Calculated properties

HISS predicts that orthorhombic NiGe has a unit cell volume (8 atoms) of 103.5 Å³ and a volume per atom of 12.94 Å³. r2SCAN+U gives Be4Cr3O13 (P-43m, cubic) a cell volume (20 atoms) of 397.4 Å³. DFT (r2SCAN) gives Chevrel-phase Mo3S4 a conventional cell volume (hexagonal axes, Z = 6) of 810.6 Å³ and a volume per atom of 19.30 Å³. optB88-vdW gives La2RuC (Immm, orthorhombic) a volume of the conventional unit cell of 209.8 Å³ and a number of formula units Z of 2. BLYP gives Ba2TiPbO6 (P4/mmm) a unit cell volume (Z = 1) of 157.0 Å³ and a volume per atom of 15.70 Å³. hybrid DFT (HSE06) gives YPt (Cmcm, orthorhombic) a unit cell volume (8 atoms) of 177.0 Å³ and a volume per atom of 22.13 Å³. mBEEF predicts that SnPb3S3Se (Pmmm, orthorhombic) has a unit cell volume of 215.5 Å³, a number of atoms in the cell of 8 and a volume per atom of 26.94 Å³. PET-OMat-S (machine-learned potential) predicts that La2Zn3NiAl2 (P3m1, trigonal) has a unit-cell volume (8 atoms) of 166.0 Å³. DFT (r2SCAN) gives U5CN3 (R3m) a unit cell volume (hexagonal axes, 27 atoms) of 421.5 Å³. SCAN predicts that YBCO (Ba2YCu3O7) has a unit cell volume (Z = 1) of 171.2 Å³. mBEEF gives Ac2HfN2S2 (I4/mmm, tetragonal) a unit cell volume (14 atoms) of 278.7 Å³ and a volume per atom of 19.90 Å³. DFT (PBEsol) predicts that K2TiF6 (P-3m1, trigonal) has a unit cell volume (9 atoms) of 129.7 Å³.